Computed values

P-6m2 WN(10-10) on C2/m As2Te3(100) by r2SCAN+rVV10 with HSE06 band edges (remark: this method failed a lab check: a barrier's change between two metals on one substrate) → electron barrier 0.51 eV, hole barrier 0.16 eV
bcc Mo(110) deposited on orthorhombic YF3(010) by r2SCAN+rVV10 with HSE06 band edges (remark: this method failed a lab check: a barrier's change between two metals on one substrate) → electron barrier 3.33 eV, hole barrier 6.98 eV
fcc Cu(100) deposited on cubic NaF(100) by r2SCAN+rVV10 with HSE06 band edges (remark: this method failed a lab check: a barrier's change between two metals on one substrate) → electron barrier 3.90 eV, hole barrier 4.94 eV
O as an interstitial at the interface of NiSi(010) on Si(001), 1.69×10¹⁴ per cm² by HSE06 (remark: another sort of site lies lower; an idealized interface; the same calculation in r2SCAN failed its lab check) → electron barrier 0.66 eV, hole barrier 0.49 eV
NiBi2 on ZnO(0001) by r2SCAN with HSE06 band edges (remark: this method failed its lab check) → electron barrier -0.69 eV, hole barrier 3.19 eV
tetragonal Ta2Ni(101) deposited on wurtz-stannite Cu2HgSiS4(010) by r2SCAN+rVV10 with HSE06 band edges (remark: this method failed a lab check: a barrier's change between two metals on one substrate) → electron barrier 1.01 eV, hole barrier 0.63 eV
α-MoB(001) deposited on stannite Cu2CdSnTe4(001) by r2SCAN+rVV10 with HSE06 band edges (remark: this method failed a lab check: a barrier's change between two metals on one substrate) → electron barrier 0.42 eV, hole barrier 0.09 eV
Pm-3m VTc(111) on C2/c GdNbO4(010) by r2SCAN+rVV10 with HSE06 band edges (remark: this method failed a lab check: a barrier's change between two metals on one substrate; 4f levels left out) → electron barrier 0.785 eV, hole barrier 4.40 eV